Computed values

Rb2Li2RhO4 [No. 12] by DFT (PBEsol) -> unit-cell volume 226.9 Å³, number of formula units Z 2, volume per atom 12.61 Å³
SrCa3Mg2Se6 [No. 5] by DFT (PBEsol) -> volume of the conventional unit cell 585.5 Å³, number of formula units Z 2
Rb3PdF5 [No. 62] by r2SCAN+rVV10 -> conventional cell volume (36 atoms) 735.5 Å³, volume per atom 20.43 Å³
Ta2Ti3Mn [No. 166] by hybrid DFT (HSE06) -> cell volume (hexagonal axes, Z = 3) 287.1 Å³, volume per atom 15.95 Å³